Within a learned potential, harmonic, at constant volume, on a structure that the potential relaxed and DFT didn't, In₃TlAu₃La (space group Pmm2) (element: La) is found to have a MLIP harmonic C_V(298 K) of 195.2 J/(mol K).
PbCs₂F₄ (space group Aea2) was studied in a learned potential, harmonic, at constant volume, on a structure that the potential relaxed and DFT didn't, where its MLIP harmonic C_V(298 K) equals 166.6 J/(mol K).
Fe₂GdH₆ (space group Fm-3m) (element: H) was studied in PET-OMat, harmonic, at constant volume, on a structure that the potential relaxed and DFT didn't, where its MLIP harmonic C_V(298 K) equals 126.0 J/(mol K).
Cs₂CN₂HCl (space group Pnma) was studied in a learned potential, harmonic, at constant volume, on a structure that the potential relaxed and DFT didn't, where its MLIP harmonic C_V(298 K) equals 130.2 J/(mol K).
Within a learned potential, harmonic, at constant volume, on a structure that the potential relaxed and DFT didn't, RbLaNb2O7 (space group Ima2) (element: Rb) is found to have a MLIP harmonic C_V(298 K) of 217 J/(mol K).
PdErB₄ (space group I4/mmm) was studied in a learned potential, harmonic, at constant volume, on a structure that the potential relaxed and DFT didn't, where its MLIP harmonic C_V(298 K) equals 101.4 J/(mol K).
KCdSb (space group P4/nmm) (element: K) was studied in a learned potential, harmonic, at constant volume, on a structure that the potential relaxed and DFT didn't, where its MLIP harmonic C_V(298 K) equals 73.2 J/(mol K).
Within a learned potential, harmonic, at constant volume, on a structure that the potential relaxed and DFT didn't, SnTa₂HfH₂ (space group P4₂/mmc) (element: H) is found to have a MLIP harmonic C_V(298 K) of 100.2 J/(mol K).